| compound | symmetry | case | method | result |
|---|---|---|---|---|
| Zr$_{0.938}$Nb$_{0.062}$O$_{2}$ | P2$_{1}$/c, #14 | randomly mixed alloy | DFT-r2SCAN | site-averaged size of the atomic-sphere spin moment on niobium 0.44 μB |
| CaV$_{0.5}$Fe$_{0.5}$O$_{3}$ | Pnma, #62 | randomly mixed alloy | r2SCAN+U | site-averaged size of the atomic-sphere spin moment on iron 3.89 μB; site-averaged size of the atomic-sphere spin moment on oxygen 0.07 μB |